DFT results

formula  space group  case  theory  remark  result
ordered Mg0.5Cd0.5SiP2  I-4  -  PBEsol  -  orientationally averaged electronic relative permittivity εr,∞ 9.914; isotropically averaged linear thermal expansion coefficient (TEC) at room temperature 3.264 ppm/K; mode-averaged Grüneisen parameter at room temperature 0.463; Cp at room temperature 84.40 J/(mol K); entropy at 298.15 K 99.64 J/(mol K); n_avg (long-wavelength limit, mean over directions) 3.149
InZn8Y3  R3m  -  r2SCAN  -  energy above hull (E_hull) 130 meV per atom; cohesive energy 2.52 eV per atom; total DOS at the Fermi energy 0.51 per eV per atom; bare linear specific-heat coefficient γb 14.5 mJ/(mol K²); ρ_calc 6.74 g cm⁻³
Ga-substituted AgIn (2 of 10 In sites)  -  -  r2SCAN  it fails the test of stability  relative volume of formation -4.62 %; formation energy 0.0247 eV/atom; formation energy relative to competing phases 0.070 eV/atom
CoYSi2  Cmcm  -  PBEsol+DMFT  -  γ 4.408 mJ/(mol K²)
Ru2NbAl  P4/mmm  -  r2SCAN  -  energy above hull (E_hull) 94 meV per atom; cohesive energy 6.31 eV per atom; total DOS at the Fermi energy 0.27 per eV per atom; bare linear specific-heat coefficient γb 2.52 mJ/(mol K²); ρ_calc 9.17 g cm⁻³
CoNi3  P63/mmc  +2.4% biaxial strain in (0001), no Poisson relaxation  PBEsol+DMFT  -  γ 105.48 mJ/(mol K²)
Sc3Hf2N4  C2/m  -  r2SCAN  -  energy above hull (E_hull) 76 meV per atom; cohesive energy 6.75 eV per atom; total DOS at the Fermi energy 0.31 per eV per atom; bare linear specific-heat coefficient γb 6.57 mJ/(mol K²); ρ_calc 7.89 g cm⁻³; SOC-corrected formation energy -1.869 eV per atom
RhPtScMg  F-43m  -  PET-OMAD-S (machine-learned potential)  -  lowest ω_opt(Γ) (< 0 if imaginary) 133.9 cm⁻¹; isotropically averaged linear thermal expansion coefficient (TEC) at room temperature 11.92 ppm/K; mode-averaged Grüneisen parameter at room temperature 2.010; Cp at room temperature 94.52 J/(mol K); entropy at 298.15 K 127.92 J/(mol K)
La6P5S  C2/m  -  r²SCAN+rVV10  -  energy above hull (E_hull) 0.0 meV per atom; cohesive energy 5.82 eV per atom; total DOS at the Fermi energy 0.20 per eV per atom; bare linear specific-heat coefficient γb 5.6 mJ/(mol K²); ρ_calc 5.18 g cm⁻³
Co4BaGe6  I-42m  -  r2SCAN  -  energy above hull (E_hull) 155 meV per atom; cohesive energy 4.11 eV per atom; total DOS at the Fermi energy 0.40 per eV per atom; bare linear specific-heat coefficient γb 10.4 mJ/(mol K²); ρ_calc 7.60 g cm⁻³
BaNbO2N  P4mm  -  r2SCAN  -  vibrational entropy at 50 K 9.0 J/(mol K); vibrational entropy at 100 K 32.0 J/(mol K); vibrational entropy at 200 K 78.0 J/(mol K); vibrational entropy at 298 K 114.5 J/(mol K); vibrational entropy at 600 K 191.0 J/(mol K); vibrational entropy at 1000 K 252.0 J/(mol K)
InCoSi  P21/m  +3% (010) biaxial strain  PBEsol+DMFT  -  γ 4.656 mJ/(mol K²)
Cu9In4 with Fe on 4 of 36 Cu sites  -  -  r2SCAN  -  relative volume of formation -8.93 %; formation energy 0.0303 eV/atom; formation energy relative to competing phases 0.063 eV/atom
Sn3Ga4In2  C2/m  -  r2SCAN  -  energy above hull (E_hull) 123 meV per atom; cohesive energy 2.76 eV per atom; total DOS at the Fermi energy 0.43 per eV per atom; bare linear specific-heat coefficient γb 9.09 mJ/(mol K²); ρ_calc 6.73 g cm⁻³; SOC-corrected formation energy 0.123 eV per atom
ordered Cd0.9375Zn0.0625O  Im-3m  element: Zn  r²SCAN, harmonic, at constant volume  -  harmonic vibrational heat capacity at 298 K calculated with r2SCAN 44.2 J/(mol K)
TiVS3  P21/m  -  r2SCAN  -  energy above hull (E_hull) 52 meV per atom; cohesive energy 5.06 eV per atom; total DOS at the Fermi energy 0.25 per eV per atom; bare linear specific-heat coefficient γb 2.95 mJ/(mol K²); ρ_calc 3.69 g cm⁻³
CoO2  Pa-3  -  r²SCAN, harmonic  -  r2SCAN ratio of the top to the bottom of the first phonon gap (1 if gapless) 1.03; vibrational zero-point energy at the r²SCAN level 87.2 meV per atom; r2SCAN phonon entropy Sph(298 K) 34.2 J/(mol K); volumetric heat capacity at 298 K in the harmonic approximation (r2SCAN) 3.48 MJ/(m³·K)
L12 TiAl3  Pm-3m  -  PBEsol+DMFT  -  γ 5.832 mJ/(mol K²)
NiLaAs2  P4/nmm  -  PBEsol+DMFT  -  γ 8.592 mJ/(mol K²)
OsSrO4  Pbcm  -  r2SCAN  -  energy above hull (E_hull) 1 meV per atom; cohesive energy 5.45 eV per atom; total DOS at the Fermi energy 0.21 per eV per atom; bare linear specific-heat coefficient γb 2.94 mJ/(mol K²); ρ_calc 7.58 g cm⁻³; SOC-corrected formation energy -1.910 eV per atom
Au2Ca8N3  C2/m  -  r2SCAN  -  energy above hull (E_hull) 61 meV per atom; cohesive energy 3.74 eV per atom; total DOS at the Fermi energy 0.29 per eV per atom; bare linear specific-heat coefficient γb 8.8 mJ/(mol K²); ρ_calc 4.01 g cm⁻³; SOC-corrected formation energy -0.825 eV per atom
Mn3Si4  I4/mmm  -  PBEsol+DMFT  -  γ 13.265 mJ/(mol K²)
NbMg2N3  C2/c  -  r2SCAN  -  isochoric molar heat capacity at 50 K 7.8 J/(mol K); isochoric molar heat capacity at 100 K 31.8 J/(mol K); isochoric molar heat capacity at 200 K 79.8 J/(mol K); isochoric molar heat capacity at 298 K 107.4 J/(mol K); isochoric molar heat capacity at 600 K 136.2 J/(mol K); isochoric molar heat capacity at 1000 K 144.6 J/(mol K)
FeMn7Ca5Sr3O24  Cm  -  r²SCAN+U  -  energy above hull (E_hull) 40 meV per atom; total DOS at the Fermi energy 0.04 per eV per atom; bare linear specific-heat coefficient γb 3.6 mJ/(mol K²); ρ_calc 5.02 g cm⁻³